{"compound": "rhombohedral Ca₂AsPS₆", "space_group": "R3, No. 146", "method": "MACE-MPA-0+D3(BJ) (machine-learned potential)", "remark": "without LO-TO splitting", "ω_max(Γ) [cm⁻¹]": 516}
{"compound": "cubic AlFeMnV", "space_group": "F4̄3m, No. 216", "method": "PET-OMat-S (machine-learned potential)", "remark": "without LO-TO splitting", "ω_max(Γ) [cm⁻¹]": 371}
{"compound": "tetragonal Cu₂WTi₅", "space_group": "I4/mmm, No. 139", "method": "PET-OMat-S (machine-learned potential)", "remark": "without LO-TO splitting", "ω_max(Γ) [cm⁻¹]": 238}
{"compound": "ScZr3Ge2", "space_group": "P-4m2", "method": "MACE-MPA-0 (machine-learned potential)", "remark": "without LO-TO splitting", "ω_max(Γ) [cm⁻¹]": 257}